Calculated properties

At the r²SCAN+rVV10 level, Cs2LiAcBr6 (P21/c) shows a quadrupole coupling size (Li) of 0.0062 MHz, a highest NQR line (Li) of 0.0031 MHz, a field gradient Vzz (Ac) of 1.43 ×10²¹ V/m² and a field gradient's asymmetry (Ac) of 0.61.

According to hybrid DFT (HSE06), hexagonal titanium monoarsenide (P-6m2, #187) has a density of states within about 0.2 eV of the Fermi level of 0.207 states/eV per atom, a spin polarisation near the Fermi level of 18.24 % and a largest spin moment on one atom of 0.716 μB.

At the DD-RSH-CAM level, Cr_Ti in monoclinic Ba2Ti4O9F2 (C2/m, #12) (Wyckoff site 4i, x = 0.17, y = 0, z = 0.23) (remark: further charges may be stable) shows a transition level above valence band (+2/+1) of 0.39 eV, a transition level below conduction band (+2/+1) of 5.03 eV, a transition level above valence band (+1/0) of 1.45 eV, a transition level below conduction band (+1/0) of 3.97 eV, a transition level above valence band (0/-1) of 1.95 eV and a transition level below conduction band (0/-1) of 3.47 eV.

At the r²SCAN+rVV10 with HSE06 band edges level, Ti_Nb in rhombohedral lithium hexachloroniobate (R-3, #148) (remark: The perfect crystal gains by a distortion that a defect or a carrier set off in another calculation, so it is probably unstable at 0 K, and these numbers are for the undistorted form) shows a unpaired electrons (charge +1) of 0.00, a unpaired electrons (charge 0) of 1 and a unpaired electrons (charge -1) of 0.00.

At the r²SCAN+rVV10 level, a PbZrO3 (001) (distorted by relaxation)/Mo2N (001) stack (remark: it rests on a soft mode; an idealized interface; this method failed its lab check) shows an inverse interface capacitance with relaxed ions of -0.1 m²/F and an added equivalent oxide thickness with relaxed ions of 0.0 Å.

At the r²SCAN+rVV10 level, rhombohedral TiPtBi (R-3m, #166) shows a states at the Fermi level of 0.54 per eV per atom.

According to r²SCAN+rVV10, a TiSi2 (010) (Cmcm)/MnS (100) stack (remark: this method failed a lab check: work of separation) has a work of separation of 2.23 J/m².

At the r²SCAN+rVV10 level, a-Si0.54Sr0.25Ca0.21O1.3N0.16 (remark: a learned potential made the glass) shows a density of 3.311 g/cm³, a Young's modulus of 82.0 GPa, a mean coordination of the cations of 5.23, a mean bond length of 2.160 Å and a formation energy of -2.98 eV/atom.

At the DFT (r2SCAN) level, Zr4C3N (R-3m) shows a field gradient Vzz (N) of -0.90 ×10²¹ V/m², a field gradient's asymmetry (N) of 0.00, a quadrupole coupling size (N) of 0.443 MHz and a highest NQR line (N) of 0.332 MHz.

At the r²SCAN+rVV10 level, Cu2ZnMnTe4 (I-42m) shows a mean Bader charge (Cu) of 0.24 e, a mean Bader charge (Zn) of 0.55 e, a mean Bader charge (Mn) of 0.90 e and a mean Bader charge (Te) of -0.48 e.

According to r²SCAN+U, monoclinic bismuth manganese trioxide (P21/c, #14) has a nearest neighbours (Mn–O) of 1.91 Å.

At the DFT (r2SCAN) level, orthorhombic YCu6Zn6 (Immm, #71) shows a reflectance (450 nm) of 59 %, a reflectance (550 nm) of 72 %, a reflectance (633 nm) of 76 % and a reflectance (650 nm) of 76 %.

According to hybrid DFT (HSE06), Mn2GeSe4 (I-42m) has a theoretical smallest direct gap of 2.405 eV and a largest spin moment on one atom of 4.335 μB.

According to DFT (r2SCAN), Zr5Pb3S (P63/mcm) has a plasma frequency of 2.50 eV, a rms Fermi velocity of 3.54 ×10⁵ m/s, a resistivity times mean free path of 30.1 ×10⁻¹⁶ Ω m², a lowest plasma frequency of 2.02 eV, a highest plasma frequency of 3.26 eV and a resistivity times mean free path along best axis of 18.9 ×10⁻¹⁶ Ω m².

At the PET-OMat-S (machine-learned potential) level, a (100)-oriented tetragonal LaIr2GeP surface (P4/nmm, #129) (4.1 Å slab) shows a surface energy of 1.04 J/m2.

According to DFT (r2SCAN), rhombohedral Ba2PdAu6Si (R-3m, #166) has a reflectance (450 nm) of 48 %, a reflectance (550 nm) of 49 %, a reflectance (633 nm) of 50 % and a reflectance (650 nm) of 50 %.

At the r²SCAN+rVV10 level, rhombohedral In3GeTe4 (R-3m, #166) shows a net moment of 0.00 μB/atom.

At the DFT (r2SCAN) level, hexagonal Ba5O(PO4)3 (P63/m, #176) shows a bulk over shear modulus of 2.39, a longitudinal sound speed of 4.80 km/s, a transverse sound speed of 2.49 km/s, a mean sound speed of 2.78 km/s, a Debye temperature of 324 K and a minimum lattice thermal conductivity of 0.83 W/(m K).

At the r²SCAN+rVV10 level, hexagonal NaCaBi (P-62m, #189) shows a hole mass (in the ab plane) of 1.7 m_e and a hole mass (along c) of 0.16 m_e.

According to DFT (r2SCAN), a (100)-oriented tetragonal SrPtCuGa2 surface (P4/nmm, #129) (SrPtCuGa2-terminated, with SrPtCuGa2 beneath) has a work function of 3.72 eV.

According to DFT (r2SCAN), hexagonal Ti3Mn2Ga3 (P-62m, #189) has a mean Bader basin volume (Ti) of 11.1 Å³, a mean Bader basin volume (Mn) of 16.2 Å³ and a mean Bader basin volume (Ga) of 19.2 Å³.

According to r²SCAN+rVV10, Tl2InBr5 (I4mm) has a volume of 36.6 Å³/atom.

According to r²SCAN+rVV10, an YPt3 (111)/SrS (100) stack has a shortest distance across of 2.48 Å and an interface dipole of 1.75 eV.

At the DFT (r2SCAN) level, Sc2MgPt2 (Immm) shows a resistivity times mean free path along worst axis of 20.8 ×10⁻¹⁶ Ω m².